Formula & Space group & Functional & Main Raman peak position [cm-1] & Area % of the strongest Raman peak & Raman scattering efficiency S of the strongest mode [×10⁻⁹ per cm per sr] & Spectrally integrated Raman efficiency (all bands) [×10⁻⁹ per cm per sr] & Mean optical dielectric constant \\
\hline
HfP2S6 & R3, No. 146 & r²SCAN+rVV10 and r²SCAN & 397 & 26 & 1100 & 4500 & 5.85 \\